* MnGa₄ (space group Im3̄m, No. 229), transition: Néel: PBE force theorem, mean field Néel temperature in the mean-field approximation (force theorem) 531 K
* Tl₂O (space group P3̄m1, No. 164): HSE06+D3 calculated band-gap energy 0.70 eV
* PdZrSe2S2 (space group R-3m), no spin: r²SCAN+rVV10 mean atomic volume 22.8 A^3/atom
* Sc₄GeAlC₂ (space group P6̄m2, No. 187), +3% axial strain in the [0001] direction: PET-OMat-S (machine-learned potential) strain energy Es 8.548 meV atom⁻¹, uniaxial stress σ (positive in tension) 5.257 GPa
* SrLuScO₄ (space group Cmcm, No. 63): r2SCAN E_form -3.56 eV per atom
* AgCl (space group P6₃/mmc, No. 194), temperature: 300, carriers: holes, doping: 19: phonons at Γ and the response to a field (r²SCAN+rVV10) zero-frequency dielectric constant ε(0) given to AMSET 10.5, effective polar optical phonon energy ħω_po 22 meV
* Li3MgPb4 (space group Im-3m): isotropic Eliashberg theory in PBEsol, with spin-orbit coupling superconducting critical temperature Tc (isotropic Migdal–Eliashberg, SOC included) 3.9 K
* Pb2MgSSe2 (space group Immm): PBEsol calculated band-gap energy 0.57 eV
* nadorite (PbSbO₂Cl): r2SCAN mass per unit volume 6.93 g/cm^3, E_hull (compound itself excluded from the hull) -53 meV atom⁻¹, cohesive energy (E_coh) 3.92 eV per atom; vs experiment: density = 7.02 g/cm³ (nadorite, single crystal, measured specific gravity)
* ThRh₂Si₂ (space group I4/mmm, No. 139): r2SCAN lowest principal value of ρe-ph at 300 K from the r2SCAN functional 14.20 μΩ·cm, resistivity ratio of the least conductive to the most conductive direction at the r2SCAN level 2.04, r2SCAN electron-phonon resistivity at 77 K in the Ziman approximation 2.85 μΩ·cm, r2SCAN phonon-limited TCR at 300 K 0.385 % per K, Drude momentum relaxation time at T = 300 K calculated with r²SCAN 13.2 fs, unscreened plasma frequency ωp from the r²SCAN functional 4.15 eV
* Ni₃AgZn₄ (space group Cmmm, No. 65), (010) slab, thickness t = 12.0 Å: PBE (remark: doubtful: it includes the strain energy of another functional's geometry) E_surf 1.62 J m-2
* RbIF₆ (space group Fm3̄m, No. 225): PBE net magnetic moment μ 0.00 Bohr magnetons per atom
* TiSiC2 (space group P3m1), +1.5% biaxial strain in the (0001) plane: PBE+D2 mh* (harmonic average over directions) 0.381 m0, strain energy Es 5.464 meV atom⁻¹, ⟨σ∥⟩ (tension positive) 5.040 GPa
* ScInAl₂N₄ (space group P3m1, No. 156), under biaxial strain of -2.25% in the (112̄0) plane: GW (G0W0 from PBE) calculated minimum direct band gap 2.700 eV
* fcc Cu, external pressure of 3 GPa: r2SCAN density of states within about 0.2 eV of the Fermi energy 0.283 states/eV per atom, ⟨vF⟩ 11.44 10⁵ m/s, directionally averaged bare plasma frequency 9.324 eV, ρ × λ (directional average) 6.508 10⁻¹⁶ Ω m²; vs experiment: Cu (Fm-3m) at ambient pressure: plasma energy = 8.76 eV (Drude fit to optical data)
* IrO2, sheet, two layers, turned 180°, O over O: PBEsol density of states within about 0.2 eV of the Fermi energy 0.823 states/eV per atom